{"formula": "Mn-Ir-Pt-Au compound MnIrPtAu", "sg": "Pmmm", "xc": "DFT (r2SCAN)", "remark": "not the ground state", "total magnetic moment per formula unit [μB]": 4.55}
{"formula": "PbVGe₂ (lead vanadium germanide)", "sg": "P4/mmm", "xc": "optB86b-vdW", "remark": "another spin order may be lower", "net moment [μB/formula unit]": 1.57}
{"formula": "Nb₃N (niobium nitride)", "sg": "P6̄m2", "xc": "DFT (r2SCAN)", "net moment per formula unit [μB]": 0.00}
{"formula": "K₂(HTeO₃)₂·H₂O", "sg": "P2₁", "xc": "DFT (r2SCAN)", "magnetic moment [μB per formula unit]": 0.00}
{"formula": "mullite-type BiMn₂O₅", "xc": "MS2", "remark": "in its own antiferromagnetic order", "total spin moment [μB per formula unit]": 0.00}
{"formula": "Na2GdI5", "sg": "C2/m", "xc": "r²SCAN+rVV10", "total magnetization [μB per formula unit]": 0.00}
{"formula": "Hf2ZrAlC2", "sg": "P63/mmc", "xc": "DFT (r2SCAN)", "total spin moment [μB per formula unit]": 0.00}
{"formula": "Mn₃Fe₂Ge₃ (manganese iron germanide)", "sg": "Fmmm", "xc": "optB86b-vdW+SOC", "remark": "another spin order may be lower", "net magnetic moment [μB/formula unit]": 3.14}
{"formula": "NaBaCu2Sb2", "sg": "P-3m1", "xc": "DFT (r2SCAN)", "total magnetic moment per formula unit [μB]": 0.00}
{"formula": "BaCrSTe", "sg": "Pmm2", "xc": "DFT-PBE", "remark": "another spin order may be lower", "net moment per formula unit [μB]": 4.0}
{"formula": "CrS₂ (chromium sulfide)", "sg": "I4̄2d", "xc": "DFT (LDA)", "magnetic moment per formula unit [μB]": 1.99}
{"formula": "ZrGeO₄", "sg": "I4₁/a", "xc": "r²SCAN+rVV10", "total spin moment [μB/formula unit]": 0.00}
{"formula": "CsDyO2", "sg": "R-3m", "xc": "OFR2", "remark": "another spin order may be lower", "total magnetic moment [μB per formula unit]": 5.0}
{"formula": "Cu₂MgTe₂ (copper magnesium telluride)", "sg": "R3̄m", "xc": "HSE06+D3", "net magnetic moment [μB per formula unit]": 0.00}
{"formula": "CoSn₃Ge₈Te₁₂", "sg": "P1", "xc": "DFT (r2SCAN)", "M_tot per f.u. [μ_B]": 0.00}
{"formula": "Ca₂CuRhO₆ (calcium copper rhodium oxide)", "sg": "P2₁/c", "xc": "DFT (r2SCAN)", "net magnetic moment [μB per formula unit]": 4.0}